DFT results

When 119Sn Mössbauer spectroscopy of Pd2Sn3Sr3 (No. 63) is calculated with r²SCAN, the mean isomer shift against CaSnO3 or SnO2 is 1.99 mm/s.

When 119Sn Mössbauer spectroscopy of Ba4GaSn3 (No. 25) is calculated with r²SCAN, the mean isomer shift against CaSnO3 or SnO2 is 2.00 mm/s.